DFT results

Compound; Space group; Case; Theory; Result
BaCl6Pt; P6_3/m; -; r²SCAN+rVV10; "density 4.17 g/cm³; energy above competing phases 89 meV/atom; cohesive energy 3.54 eV/atom"
LuTiTaO6; P3; -; hybrid DFT (HSE06); "calculated least direct gap 5.14 eV; density 7.61 g/cm³; energy above competing phases 26 meV/atom"
antiperovskite CInTi3; Pm-3m; -; DFT (r2SCAN); "electron-phonon coupling constant λ 0.290; electrons' mean free path at 300 K 3.901 nm"
H2Na2O; Pm; -; DFT-PBEsol; "largest longitudinal piezoelectric stress coefficient 0.33 C/m²; largest longitudinal piezoelectric strain coefficient 12.1 pC/N; largest longitudinal piezoelectric voltage coefficient 106.8 mV m/N; largest piezoelectric shear coefficient 21.1 pC/N; hydrostatic piezoelectric coefficient 5.7 pC/N; largest coupling of a longitudinal thickness vibration 2.7 %"
EuGePd; Pnma; -; DFT (r2SCAN); "density 8.80 g/cm³; cohesive energy 4.21 eV/atom; states at Fermi level 0.82 per eV per atom"
Cu; Fm-3m; +1.6% biaxial strain in the (001) plane; DFT (r2SCAN); "resistivity times mean free path, ρλ (in the basal plane) 6.595 10⁻¹⁶ Ω m²; resistivity times mean free path, ρλ (along c) 6.690 10⁻¹⁶ Ω m²; mean in-plane stress, positive in tension 1.654 GPa"
Cu3NaTe2; C2/m; -; DFT (r2SCAN); calculated band gap 0.69 eV
AgNaPb5; P4/mmm; -; anisotropic Eliashberg theory in PBEsol; superconducting temperature by anisotropic Eliashberg theory 0.9 K
Br3RhTe6; R-3; -; DFT-PBE; "density 5.35 g/cm³; energy above competing phases 33 meV/atom; cohesive energy 2.73 eV/atom"
zinc-blende HgTe; -; -; r²SCAN with spin-orbit coupling; inversion energy by r2SCAN (negative if inverted) -0.72 eV
AuCuSn2; P-3m1; -; revPBE; elastic Debye temperature 185.7 K
ordered Zn0.25Cd0.75Se; P-43m; -; hybrid DFT (HSE06); calculated band gap 1.62 eV